{"compound": "HfO2", "space_group": "Pca21", "system": "F on O's site next to Sr on Hf's site", "method": "r²SCAN", "lowest energy found relative to the nearest pair (charge -1, 3.26 Å apart) [eV]": 0.57, "lowest energy found relative to the nearest pair (charge -1, 3.52 Å apart) [eV]": 0.50, "lowest energy found relative to the nearest pair (charge -1, 4.02 Å apart) [eV]": 0.52, "lowest energy found relative to the nearest pair (charge -1, 4.34 Å apart) [eV]": 0.35, "lowest energy found relative to the nearest pair (charge -1, 4.46 Å apart) [eV]": 0.48, "lowest energy found relative to the nearest pair (charge -1, 4.75 Å apart) [eV]": 0.49}
{"compound": "2H-WS₂", "system": "N–Ta defect pair (N_{S}–Ta_{W})", "method": "r²SCAN", "lowest energy found relative to the nearest pair (charge -2, 3.96 Å apart) [eV]": -0.15, "lowest energy found relative to the nearest pair (charge -2, 4.6 Å apart) [eV]": -0.45, "lowest energy found relative to the nearest pair (charge -2, 5.06 Å apart) [eV]": -0.14}
{"compound": "zircon-type ZrSiO₄", "system": "F–P defect pair (F_{O}–P_{Si})", "method": "r²SCAN", "lowest energy found relative to the nearest pair (charge +2, 3.32 Å apart) [eV]": -0.90, "lowest energy found relative to the nearest pair (charge +2, 3.56 Å apart) [eV]": -0.92, "lowest energy found relative to the nearest pair (charge +2, 4.01 Å apart) [eV]": -0.86, "lowest energy found relative to the nearest pair (charge +2, 4.36 Å apart) [eV]": -0.96}
{"compound": "diamond cubic Si", "system": "Ge–P defect pair (Ge_{Si}–P_{Si})", "method": "r²SCAN", "lowest energy found relative to the nearest pair (charge +1, 3.85 Å apart) [eV]": -0.02, "lowest energy found relative to the nearest pair (charge +1, 4.52 Å apart) [eV]": -0.01, "lowest energy found relative to the nearest pair (charge +1, 5.45 Å apart) [eV]": -0.01}